Computed values

Crystal & Space group & Functional & Remark & Magnetic moment [μB/formula unit] \\
\hline
Y$_4$PtZn & F-43m & r2SCAN meta-GGA & - & 0.00 \\
KRbCr2O3 & R-3m & DFT (PBEsol) & another spin order may be lower & 6.71 \\
Na$_2$MgHf(PO$_4$)$_2$(SO$_4$) & Cc & PBE0 & - & 0.00 \\
full-Heusler Ni$_2$TiSn & - & RPBE & - & 0.00 \\
SrCr$_2$O$_5$ & P2$_1$/m & HSE06 hybrid DFT & - & 0.00 \\
NdPtPb & P-62m & r2SCAN meta-GGA & 4f moments left out & 0.00 \\
Ca$_3$MgV$_{12}$O$_{32}$ & C2/m & HSE06 hybrid DFT & the magnetic order is undecided & 4.00 \\
Cs2RhF6 & P-3m1 & DFT-LDA & another spin order may be lower & 1.00 \\